DFT results

triclinic DyPSe3S (P-1), hydrogen interstitial defect by DD-RSH-CAM (remark: 4f levels left out) -> (+/-) charge transition level above the VBM 1.87 eV, (+/-) charge transition level below the CBM 0.68 eV
SrLuCuS2Se (Cmcm) by PET-OMat-S (machine-learned potential) -> lowest q = 0 optical phonon frequency ν<sub>opt</sub> (minus sign if imaginary) 37.56 cm-1